Computed values

Calculations on paramontroseite O2V [No. 62] with TPSS yield a magnetic moment per formula unit of 1.00 μB. With r2SCAN+rVV10, we obtain for orthorhombic Ba2CdP2 [No. 36] a magnetic moment of 0.00 μB per formula unit. Calculations on orthorhombic AgPb2SbSe4 [No. 65] with r2SCAN+rVV10 yield a M_tot of 0.00 μB per formula unit. With DFT (PBEsol), we obtain for tetragonal AuCo2Hf [No. 123] a magnetic moment per formula unit of 0.84 μB. With r2SCAN meta-GGA, we obtain for orthorhombic BaO6SrZr2 [No. 26] a magnetic moment of 0.00 μB per formula unit. With DFT (PBEsol), we obtain for CaLa2RhO6 [R-3] (remark: another spin order may be lower) a net magnetic moment of 1.00 μB/formula unit. Calculations on LiScO2 [P63/mmc] with HSE06 hybrid DFT yield a total spin moment of 0.00 μB per formula unit. With r2SCAN+rVV10, we obtain for orthorhombic CNpO5 [No. 44] a magnetic moment per formula unit of 0.00 μB. With r2SCAN meta-GGA, we obtain for triclinic AgCu7P16 [No. 1] a net moment per formula unit of 0.00 μB. Calculations on LaHSe [P-6m2] with r2SCAN+rVV10 yield a total magnetization per formula unit of 0.00 μB. Calculations on Sr2MgN2 [I4/mmm] with r2SCAN meta-GGA yield a total magnetic moment per formula unit of 0.00 μB. With SOGGA, we obtain for tetragonal Al6CoIr5Ta4 [No. 121] (remark: another spin order may be lower) a magnetic moment per formula unit of 1.11 μB. With r2SCAN+rVV10, we obtain for cubic Nd4SbTe3 [No. 221] (remark: 4f moments left out) a total spin moment per formula unit of 0.00 μB. Calculations on trigonal Cs2I6LiV [No. 164] with LAK (remark: other calculations of this phase find no net moment) yield a total spin moment per formula unit of 2.0 μB. With r2SCAN meta-GGA, we obtain for cubic LiSi [No. 227] a net moment of 0.00 μB/formula unit. With r2SCAN+rVV10, we obtain for AuGaTe2 [I-42d] a net moment per formula unit of 0.00 μB. Calculations on rhombohedral Cu3Mg2Zn [No. 166] with r2SCAN meta-GGA yield a net magnetic moment of 0.00 μB per formula unit. With AM05, we obtain for trigonal Pd9TaV2 [No. 164] (remark: another spin order may be lower) a magnetic moment of 3.55 μB per formula unit. Calculations on rhombohedral C9K [No. 166] with r2SCAN meta-GGA yield a net magnetic moment of 0.00 μB/formula unit. Calculations on tetragonal As4EuFe4K [No. 123] with PBE+U (remark: other calculations of this phase find no net moment) yield a net magnetic moment of 6.99 μB per formula unit. Calculations on orthorhombic HfMn3N5Sr [No. 36] with r2SCAN meta-GGA yield a total spin moment of 0.00 μB/formula unit. Calculations on Cs2NaAcCl6 [Fm-3m] with r2SCAN0 yield a total spin moment of 0.00 μB/formula unit. Calculations on CoAg [P4/mmm] with WC (remark: another spin order may be lower) yield a total magnetic moment per formula unit of 1.77 μB. Calculations on tetragonal Ca8CoO28Si8Zn3 [No. 81] with r2SCAN+U yield a magnetic moment of 3.00 μB/formula unit. With HSE06 hybrid DFT, we obtain for hexagonal Cl3Pu [No. 176] a M_tot of 5.0 μB per formula unit. With r2SCAN meta-GGA, we obtain for Y3Bi(CN2)6 [R3] a net moment of 0.00 μB/formula unit. With r2SCAN+rVV10, we obtain for Cs2MnF2Cl4 [I4/mmm] (remark: other calculations of this phase find no net moment) a net moment of 3.00 μB/formula unit. Calculations on orthorhombic CaCo2LaRu2 [No. 44] with DFT (PBEsol) yield a magnetic moment of 0.00 μB/formula unit. With r2SCAN+rVV10, we obtain for tetragonal AgIn3Sb2Te2 [No. 115] a total magnetization per formula unit of 0.00 μB. Calculations on monoclinic BrF2OPa [No. 12] with r2SCAN+rVV10 yield a magnetic moment per formula unit of 0.00 μB. With DFT (PBEsol), we obtain for tetragonal AgHg2InTe4 [No. 121] a magnetic moment per formula unit of 0.00 μB. Calculations on hexagonal Br2HLa [No. 194] with r2SCAN+rVV10 yield a magnetic moment of 0.00 μB per formula unit.